Computed values

monoclinic TaCo2Sr3O9 (C2, #5)
functional: r2SCAN+U
volume: 12 Å³/atom

trigonal Zn3HgCd2Se6 (P3m1, #156), neutral O_{i}, 36-atom cell, μi = μi(pure element)
functional: r2SCAN+rVV10
remark: doubtful: it includes the strain energy of another functional's geometry
defect formation energy: -0.3 eV

monoclinic W3Se4STe (Cm, #8), at 4 GPa
functional: r2SCAN+D3(BJ)
volume: 20 Å³/atom

AgTaP2O6(P2O7) (P212121)
functional: r2SCAN meta-GGA
strongest Raman line: 1336 cm-1
strongest Raman line percent of area: 40
strongest Raman line efficiency: 370 ×10⁻⁹ per cm per sr
total Raman efficiency: 940 ×10⁻⁹ per cm per sr
mean electronic permittivity: 3.02

interface of In0.6875Al0.3125Sb with In0.9375Al0.0625As0.125Sb0.875, (001) orientation, at the in-plane lattice constant of InSb
functional: HSE06+SOC
remark: a layer has next to no gap
electron barrier from the first layer into the second: -0.426 eV
hole barrier from the first layer into the second: -0.0401 eV
computed first layer's gap: 0.448 eV
computed second layer's gap: -0.0179 eV

orthorhombic IrPTe (Pbca, #61)
functional: HSE06+SOC
undoped conductivity over relaxation time (a, 900 K): 0.00064 ×10¹⁸ per Ω m s
undoped conductivity over relaxation time (b, 900 K): 0.00069 ×10¹⁸ per Ω m s
undoped conductivity over relaxation time (c, 900 K): 0.0014 ×10¹⁸ per Ω m s

orthorhombic BiGa2Pt3 (Cmcm, #63)
functional: r2SCAN meta-GGA
energy of formation: -0.5 eV/atom

monoclinic ScCe2K3S6 (C2/m, #12)
functional: r2SCAN+rVV10 shifted to the HSE06 gap
refractive index at long wavelengths: 2.04
electronic permittivity: 4.16
refractive index at 589 nm: 2.10
birefringence at long wavelengths: 0.110
birefringence at 589 nm: 0.133
Abbe number: 19

La4Pd3Bi8 (P-4m2)
functional: r2SCAN+rVV10
mean Bader charge (La): 1.49 e
mean Bader charge (Pd): -0.69 e
mean Bader charge (Bi): -0.49 e

InP, interstitial Mo (Mo_{i}) diffusion, q=+1, unpaired electrons: 5
functional: HSE06 hybrid DFT
remark: The test that the top is a first-order saddle didn't settle
migration barrier (in all three dimensions): 1.02 eV

melt-quenched amorphous Ta0.56Pb0.29Ti0.08Ge0.07O1.99
functional: r2SCAN+rVV10
remark: a learned potential made the glass; this method failed its lab check; its conductivities tend to be low
Allen-Feldman thermal conductivity (100 K): 0.293 W/(m K)
Allen-Feldman thermal conductivity (150 K): 0.389 W/(m K)
Allen-Feldman thermal conductivity (200 K): 0.460 W/(m K)
Allen-Feldman thermal conductivity (250 K): 0.512 W/(m K)
Allen-Feldman thermal conductivity (400 K): 0.601 W/(m K)
Allen-Feldman thermal conductivity (500 K): 0.630 W/(m K)

hexagonal BN (P-6m2, #187), electron transport
functional: HSE06+SOC
Seebeck coefficient at 900 K (doping 1e+18 per cm³): -797 μV/K
Seebeck coefficient at 900 K (doping 1e+19 per cm³): -599 μV/K
Seebeck coefficient at 900 K (doping 1e+20 per cm³): -401 μV/K
Seebeck coefficient at 900 K (doping 1e+21 per cm³): -211 μV/K

monoclinic AuAgSe2 (C2/m, #12)
functional: r2SCAN meta-GGA
elastic constant (C44): 26.3 GPa
elastic constant (C55): 9.5 GPa
elastic constant (C66): 3.2 GPa
elastic constant (C15): -10.5 GPa
elastic constant (C25): 5.5 GPa
elastic constant (C35): 1.7 GPa

hexagonal MnNa6O4 (P63mc, #186)
functional: r2SCAN+U
remark: without LO-TO splitting
top optical phonon: 527 cm-1

Cd3Zn2S3Te2 (Cm), Hg substituting for Cd (site 3 of 3), 1 in 9
functional: TPSSh
computed widest gap near the Fermi level: 0.601 eV
computed gap between filled and empty levels: 0.601 eV

rhombohedral Y3O3Se (R-3, #148)
functional: r2SCAN meta-GGA
energy above hull: 34 meV/atom
cohesive energy: 6.68 eV/atom
density: 5.16 g/cm³

C10H10BiN11 (Cmc21)
functional: r2SCAN shifted to the HSE06 gap+SOC
refractive index at long wavelengths: 1.93
electronic permittivity: 3.71
refractive index at 589 nm: 2.01
birefringence at long wavelengths: 0.263
birefringence at 589 nm: 0.303
Abbe number: 16

tetragonal Rh3Hf2 (I4/mmm, #139)
functional: vdW-DF
computed band gap: 0.0 eV

NbCuIn (I4mm)
functional: r2SCAN meta-GGA
nearest neighbours (Nb–Cu): 2.72 Å
nearest neighbours (Cu–In): 2.74 Å

monoclinic Si6O7Cl10 (P21/m, #11)
functional: r2SCAN+rVV10
mean Bader basin volume (Si): 3.2 Å³
mean Bader basin volume (O): 17.5 Å³
mean Bader basin volume (Cl): 33.0 Å³

orthorhombic GaInO3 (Pnma, #62)
functional: r2SCAN meta-GGA
shear modulus: 88 GPa
Young's modulus: 231 GPa

Mo2OF8 (C2/m)
functional: r2SCAN+U+rVV10
percent change of axes for 1 percent of volume (a): 0.68
percent change of axes for 1 percent of volume (b): 0.35
percent change of axes for 1 percent of volume (c): -0.04

monoclinic Pb2Cl3F (C2/m, #12)
functional: r2SCAN+rVV10
electron density of states mass: 0.95 m_e
effective density of conduction states at 300 K: 2.3e+19 per cm³
distance to the next conduction band: 0.56 eV
hole mass: 2.6 m_e
hole density of states mass: 4.3 m_e
effective density of valence states at 300 K: 2.2e+20 per cm³

Ca6SnO8 (Fm-3m), Sn on Ca's site
functional: r2SCAN with HSE06 band edges
remark: further charges may be stable
transition level above valence band (+2/0): 3.26 eV
transition level below conduction band (+2/0): 1.65 eV